When cubic Cr1 F6 K2 Sc1 [Fm-3m] is calculated with r2SCAN+U (remark: the magnetic order is undecided), the net moment per formula unit is 5.0 μB.

When orthorhombic Bi5 Ca3 La1 Mn1 [Amm2] is calculated with r2SCAN, the net moment per formula unit is 0.02 μB.

When monoclinic Ba5 In1 [C2/m] is calculated with r2SCAN+rVV10, the net moment per formula unit is 0.00 μB.

We ran r2SCAN on orthorhombic Cu1 Na1 S2 [Cmcm] and found that its net moment per formula unit is 0.00 μB.

We ran r2SCAN on Ag3Sn6As [P3] and found that its net moment per formula unit is 0.00 μB.

When TiCoRuGa [F-43m] is calculated with r2SCAN, the net moment per formula unit is 0.00 μB.

When triclinic Ag2 Cl6 Li1 Pd1 [P1] is calculated with r2SCAN, the net moment per formula unit is 0.00 μB.

When rhombohedral Bi1 Fe1 La2 O6 [R-3] is calculated with PBE (remark: another spin order may be lower), the net moment per formula unit is 4.94 μB.

We ran r2SCAN+U on monoclinic Al1 Ca6 Cr3 O24 Si6 [C2/c] and found that its net moment per formula unit is 3.00 μB.

When monoclinic Ba1 In2 S2 Te2 [C2] is calculated with r2SCAN+rVV10, the net moment per formula unit is 0.00 μB.

We ran r2SCAN+rVV10 on orthorhombic Cs1 F6 Fe2 [Imma] and found that its net moment per formula unit is 0.00 μB.

We ran LDA on tetragonal Co1 Pd1 [P4/mmm] and found that its net moment per formula unit is 2.09 μB.

When orthorhombic Co1 Ti2 Zr1 [Pnma] is calculated with r2SCAN, the net moment per formula unit is 0.00 μB.

When PdSbTe [P213] is calculated with r2SCAN+rVV10, the net moment per formula unit is 0.00 μB.

We ran HSE06 on orthorhombic Bi1 H4 Mo1 Sr4 [Cmmm] (remark: another spin order may be lower) and found that its net moment per formula unit is 4.98 μB.

When cubic Co3 Fe1 [Pm-3m] is calculated with r2SCAN+rVV10, the net moment per formula unit is 8.13 μB.

When Pb2InNpCl8 [P2/m] is calculated with r2SCAN+rVV10, the net moment per formula unit is 4.00 μB.

When YTh3Cr8Al6C6 [Cm] is calculated with PBEsol, the net moment per formula unit is 0.04 μB.

We ran HSEsol on orthorhombic As1 P1 Si1 Zn1 [I2_12_12_1] and found that its net moment per formula unit is 0.00 μB.

When Zr4Co2In5 [P2/m] is calculated with r2SCAN, the net moment per formula unit is 0.00 μB.

We ran HSEsol on Tl3HgBr5 [I4/mcm] and found that its net moment per formula unit is 0.00 μB.

When tetragonal Mg3 Zn1 [I4/mmm] is calculated with r2SCAN, the net moment per formula unit is 0.00 μB.

When rhombohedral Ag1 N4 Pa3 S2 [R3m] is calculated with HSE06, the net moment per formula unit is 0.00 μB.

We ran r2SCAN+U on monoclinic Ac1 Fe1 O6 Sr1 Ta1 [P2_1] and found that its net moment per formula unit is 0.00 μB.

We ran r2SCAN+rVV10 on trigonal Nb2 O6 Sn1 [P-31m] and found that its net moment per formula unit is 0.00 μB.

We ran r2SCAN+rVV10 on tetragonal As1 Se1 Zr1 [P4/nmm] and found that its net moment per formula unit is 0.00 μB.

We ran r2SCAN on Na2Sr10Zn12O22(O2) [P1] and found that its net moment per formula unit is 0.00 μB.

When Ca3UN4 [I4/mmm] is calculated with r2SCAN, the net moment per formula unit is 0.00 μB.

We ran LDA (VWN) on tetragonal Al2 Co1 Ni1 [P4/mmm] and found that its net moment per formula unit is 0.19 μB.

We ran r2SCAN on trigonal Co2 O6 Sr1 [P-31m] and found that its net moment per formula unit is 4.00 μB.

We ran r2SCAN on hexagonal Al3 Sc5 Sr1 [P6_3/mcm] and found that its net moment per formula unit is 1.45 μB.

We ran r2SCAN on MnPtCuZn [F-43m] and found that its net moment per formula unit is 0.00 μB.